Calculated properties

| Crystal | Space group | Case | Functional | Rate at which polar phonons scatter holes in the pure crystal at 600 K [per ps] | Conductivity with 10¹⁹ holes per cm³ at 600 K by AMSET [S/cm] | Seebeck coefficient with 10¹⁹ holes per cm³ at 600 K by AMSET [μV/K] |
|---|---|---|---|---|---|---|
| Sn2SiTe6 | C2/c | temperature: 600, bands: hse06, carriers: holes, doping: 19 | AMSET without the carriers' screening of phonons (r²SCAN's bands fitted to HSE06's, without spin-orbit coupling) | 190.6 | 5 | 506 |